DFT results

Within r2SCAN meta-GGA, HfPt6Zn (space group P4/mmm) is found to have a real part of the dielectric constant at a wavelength of 633 nm of 13 and an optical dielectric constant (imaginary part, 633 nm) of 28. Within r2SCAN meta-GGA, MgZr6Bi (space group Amm2) is found to have a V/N of 23.1 Å³ per atom. a LuB2/4H-SiC(000-1) Schottky junction was studied in r2SCAN with HSE06 band edges (remark: this method failed its lab check), where its electron Schottky barrier equals 1.08 eV and its hole Schottky barrier equals 2.06 eV. Within DFT (PBEsol), AgRhS2 (space group R-3m) is found to have a V/N of 18.8 Å³ per atom. BaCa(O2)2 (space group C2/m) was studied in HSE06 hybrid DFT, where its calculated direct band gap equals 4.98 eV. Within r2SCAN+rVV10, a Bi(0001)/La2O2S(0001) stack (remark: this method failed a lab check: work of separation) is found to have a separation work of 0.348 J/m2. Within r2SCAN meta-GGA, LaPdSi (space group P63/mmc) (remark: metallic, and in good metals electrons carry most of the heat) is found to have a κ_e at room temperature (Wiedemann–Franz, PBEsol) of 13 W/mK, a Pugh ratio (K/G) of 2.98, a P-wave velocity V_P of 4.55 km/s, a speed of sound (transverse waves) of 2.19 km/s, an average sound velocity of 2.47 km/s, a Θ_D of 260 K and a minimal lattice thermal conductivity (k_min) of 0.62 W/mK. MgCdInAsSe2 (space group P6_3mc) was studied in r2SCAN meta-GGA, where its total magnetic moment per atom equals 0.00 μ_B/atom. Within HSE06 + SOC, ThGa2 (space group I41/amd) is found to have an undoped thermopower S at room temperature with relaxation time inversely proportional to the DOS of -15 uV/K, an undoped thermopower S at 600 K with relaxation time inversely proportional to the DOS of 13 uV/K and an undoped thermopower S at 900 K with relaxation time inversely proportional to the DOS of 27 uV/K. Y6TeO12 (space group R-3) was studied in GW (G0W0 from r2SCAN), where its calculated band gap E_g equals 5.49 eV. MgHfPd4Zn2 (space group P4/mmm) was studied in r2SCAN meta-GGA, where its mean Bader charge on magnesium atoms equals 1.60 e, its mean Bader charge on hafnium atoms equals 1.78 e, its mean Bader charge on palladium atoms equals -0.97 e and its mean Bader charge on zinc atoms equals 0.25 e. CdHgZn2Se4 (space group Cm) (+2% uniaxial strain along [100]) was studied in HSE06 hybrid DFT, where its calculated lowest direct band-gap energy E_dir equals 1.231 eV, its strain energy equals 1.884 meV per atom and its applied uniaxial stress (σ > 0 for tension) equals 1.169 GPa. Within r2SCAN with HSE06 band edges, Ba vacancy in Ba2BiSbO6 (space group C2/m) (in the growth that favours it most) is found to have a midgap formation energy of -0.03 eV. Within r2SCAN + SOC, negative charge carriers (e⁻) in Ca3Cu2Zn2P4 (space group P-3m1) (remark: The undoped crystal's own electrons and holes change the coefficient by 10 μV/K or more up to 10¹⁹ per cm³ at 300 K, up to 10²⁰ at 600 K and up to 10²⁰ at 900 K, and the second set's often at heavier doping and lower temperature too. Those values, of which some even have their sign reversed, hang on the gap, and on giving electrons and holes the same relaxation time. r2SCAN usually makes a gap too narrow. HSE06 gives these bands a gap of 0.64 eV) is found to have a thermopower S with 1e+18 carriers/cm³ at 900 K of 63 uV/K, a thermopower S with 1e+19 carriers/cm³ at 900 K of 43 uV/K, a thermopower S with 1e+20 carriers/cm³ at 900 K of -145 uV/K and a thermopower S with 1e+21 carriers/cm³ at 900 K of -156 uV/K. La2MnGa6 (space group Fm-3m) was studied in r2SCAN meta-GGA, where its incompressibility equals 70 GPa. WRu3Si4 (space group R3) (on the lattice of WRu3Ge4) was studied in r2SCAN meta-GGA, where its minimum optical phonon frequency ω_min at the Γ point (imaginary modes negative) equals 122.3 1/cm.